Calculated properties

- huntite-type erbium aluminium borate, temp. 300 K: DFT-r2SCAN lattice thermal conductivity (a) 9.5 W/(m K), lattice thermal conductivity (b) 9.5 W/(m K), lattice thermal conductivity (c) 9.8 W/(m K)